According to r2SCAN+rVV10, AgF2 in Pbcn has a nearest-neighbour bond length d(Ag–F) of 2.08 angstrom.
According to BEEF-vdW, a Mg substitutional on Zn (Mg_Zn) in SrCa2Zn2 in P4/mbm (1 in every 12 substituted) has a density of states N(E) averaged over approximately E_F ± 0.4 eV of 0.835 states/eV per atom.
At the r2SCAN+rVV10 level, orthorhombic BiGaO3(100)/HfO2(100) (Pca21) shows a work of separation W_sep of 2.13 J/m2, a closest atomic contact across the interface of 1.96 angstrom and a dipole potential step across the interface of -1.77 eV.
At the r2SCAN level, Sr4Y4(P2Se6)Se8 in P-1 shows a formation enthalpy of -1.73 eV/atom.
At the r2SCAN level, Nb15O37 in C2 shows a calculated density of 4.60 g/cm³, an energy relative to competing phases of 10 meV per atom, an atomization energy per atom of 6.75 eV/atom and a density of states at the Fermi energy of 0.14 per eV per atom.
At the r2SCAN level, the (10-11) surface of Sr14Al8Ge3 in R-3 (ending in half a plane of Sr over Sr and, on the other side, ending in half a plane of Sr over Al) shows a surface energy averaged over both terminations of 0.73 J/m2 and a mean tensile surface stress τ (in-plane average) of 0.1 N/m.
According to r2SCAN+rVV10, TiNbTe4 in C2/m has a plasma frequency ω_p of 3.27 eV, a root mean square (RMS) electron velocity on the Fermi surface of 4.41 ×10⁵ m/s, a figure of merit ρ_0λ of 21.2 ×10⁻¹⁶ Ω m², a lowest plasma frequency ω_p of 1.60 eV, a maximum plasma frequency of 4.03 eV and a ρλ along the most favorable axis of 14.6 ×10⁻¹⁶ Ω m².
According to r2SCAN+rVV10, La8ZnBi5 in I-4 has a d ln μ/d ln V of the magnetic moment μ of 25.6 and a B of 46.7 GPa.
According to PBE0, green phase BaEr2CuO5 (remark: in its own antiferromagnetic order; 4f moments left out) has a net magnetization of 0.00 μB per atom.
According to r2SCAN+rVV10, tetragonal PaAs2(001)/orthorhombic YSi(001) has a work of separation W_sep of 1.30 J/m2, a closest atomic contact across the interface of 2.74 angstrom and a CPD of 1.42 eV.
At the r2SCAN level, CaCePd2P2 in P-3m1 shows a V/N of 19.9 Å³/atom.
At the r2SCAN+rVV10 level, the Ir(001)/Si2N2O(110) (sinoite type) interface shows an equilibrium interfacial distance d_0 of 1.72 angstrom.
At the r2SCAN level, a dilute Mn impurity in ZrNi2Zn20 in Fd-3m (remark: it replaces Ni) shows a solution energy at the solubility limit of -0.14 eV, a ΔV on adding the solute of 6.4 Å³ per solute atom and a magnetic moment of the solute atom of 2.9 μB.
According to r2SCAN, Mg6Pd2Au in P42/mnm has a Fermi-level DOS projected onto Pd 4d orbitals (per eV per Pd atom) of 0.11 and a Fermi-level DOS projected onto Au 5d orbitals (per eV per Au atom) of 0.038.
According to r2SCAN, ZnSn(SO4)3 in R3c has an electron effective mass m* of 0.55 m_0.
According to r2SCAN, Gd4Zr3O12 in P1 has a density of states effective mass for electrons of 3.2 m_0, an effective density of states in the conduction band at 300 K of 1.4e+20 cm⁻³, an energy difference from the first conduction band to the next with the same spin of 0.17 eV, an energy offset to the CBM of the other spin channel of 0.01 eV, a m_h* of 8.9 m_0 and a hole density-of-states effective mass of 8.6 m_0.
According to HSE06+D3, NdAlO3 in R-3c has a formation enthalpy of -3.53 eV/atom. Measurements on it find a formation enthalpy of -1794.1 kJ/mol (perovskite, 298 K).
At the LDA level, Pb2MgSnSe4 in P2/m shows a lowest zone-center optical phonon frequency (negative if imaginary) of 40.79 cm^-1.
According to r2SCAN, NpOS in P4/nmm has a theoretical energy gap of 0.00 eV.
According to DD-RSH-CAM, Mg on the Sn site (Mg_Sn) in inverse spinel Mg2SnO4 in Imma has an E(2-/0) - E_VBM of 3.27 eV and an E_CBM - E(2-/0) of 2.95 eV.
According to r2SCAN, LiCrZrS4 in Imma has a V/N of 19.8 Å³/atom.
According to MACE-MPA-0+D3(BJ) (machine-learned potential), ordered In0.625Ga0.375Te0.5Se0.5 in P3m1 has a formation enthalpy of -0.39 eV/atom.
At the PBEsol level, LaAg2Al2 in I4/mmm (+1% [110] uniaxial strain) shows a V/N of 21.0 Å³/atom.
At the r2SCAN+U level, Cu5Mn2O2(PO4)4 in C2 shows a V/N of 11.3 Å³/atom.